First-principles data

Sc4AgIn2Ga (10-10) (R-3m), 4.2 Å film
functional: HSE06 hybrid DFT
DOS within ~0.2 eV of EF: 0.636 states/eV per atom

GdRuSi (P4/nmm)
functional: r2SCAN meta-GGA
interband imaginary permittivity ε″ at 3 eV: 9.3
interband imaginary permittivity ε″ at 5 eV: 9.7